Calculated properties

1. Au(100)/SrSnO3(010) interface: r2SCAN+rVV10 shortest distance across 2.33 Å, interface dipole 0.307 eV